Calculated properties

Crystal & Symmetry & Method & Correction by AFQMC to the cohesive energy [eV per atom] \\
\hline
Cs2Ba2O3 & R-3m & AFQMC on cohesion (against r2SCAN) & -0.06 \\